First-principles data

r2SCAN+rVV10 gives monoclinic C16H24Cl4N2Pd (space group C2) an electric field gradient (EFG) V_zz at nitrogen nuclei of 1.91 ×10²¹ V/m², a η_Q(N) of 0.10, a magnitude of C_Q(N) of 0.946 MHz and a highest-frequency N NQR line of 0.732 MHz.

r2SCAN meta-GGA gives Pd5Pt6Sb (space group Immm) an electric field gradient (EFG) V_zz at antimony nuclei of -2.56 ×10²¹ V/m², a η_Q(Sb) of 0.18, a magnitude of C_Q(Sb) of 33.6 MHz and a highest-frequency Sb NQR line of 10.0 MHz.

r2SCAN+rVV10 predicts that tetragonal CaLa4Te5 (space group I4/mmm) has an electric field gradient (EFG) V_zz at calcium nuclei of -0.29 ×10²¹ V/m², a η_Q(Ca) of 0.00, a magnitude of C_Q(Ca) of 0.285 MHz and a highest-frequency Ca NQR line of 0.061 MHz.

r2SCAN meta-GGA gives tetragonal Ti2IrPtCu2In2 (space group P-4m2) an electric field gradient (EFG) V_zz at titanium nuclei of -0.99 ×10²¹ V/m², a η_Q(Ti) of 0.96, a magnitude of C_Q(Ti) of 5.94 MHz, a highest-frequency Ti NQR line of 1.15 MHz, an electric field gradient (EFG) V_zz at indium nuclei of -1.45 ×10²¹ V/m² and a η_Q(In) of 0.93.